[PBEsol] SrS3 (#113): mean relative phonon linewidth at 300 K (BTE, PBEsol) = 4.8 %, PBEsol lattice thermal conductivity along the least conductive direction at 300 K = 1.75 W/mK, lattice thermal conductivity anisotropy ratio (max/min) at 300 K in PBEsol = 1.1, phonon thermal conductivity κ_ph in the best heat-conducting direction at 300 K (Boltzmann transport, PBEsol functional) = 1.88 W/mK, PBEsol BTE phonon MFP at 50% thermal conductivity accumulation at 300 K = 21.1 nm, PBEsol-BTE mean phonon thermal conductivity at 300 K neglecting phonon-isotope scattering = 1.80 W/mK